Simulation summary

- tetragonal Hf4Pd (space group I4/mmm): DFT-r2SCAN cell volume V 206.6 Å³, number of atoms in the cell 10, volume per atom 20.66 Å³
- cubic Cu3TaSe4 (space group P-43m): PET-OMat-S (machine-learned potential) cell volume V (8 atoms) 186.6 Å³, volume per atom 23.33 Å³
- marcasite-type RuSb2 (space group Pnnm): OFR2 cell volume V (Z = 2) 126.9 Å³
- tetragonal ErCu2Si2 (space group I4/mmm): DFT-r2SCAN cell volume V 152.9 Å³, number of formula units Z 2, volume per atom 15.29 Å³
- κ-Hf9Re4B: DFT-r2SCAN cell volume V (Z = 2) 523.9 Å³
- tetragonal Sc2Co (space group I4/mmm): DFT-r2SCAN cell volume V 114.8 Å³, number of formula units Z 2
- hexagonal U2Hf (space group P6/mmm): HSE03 cell volume V (3 atoms) 61.25 Å³
- tetragonal Cu2CrSe4 (space group I-42m): rVV10 cell volume V (14 atoms) 315.8 Å³, volume per atom 22.56 Å³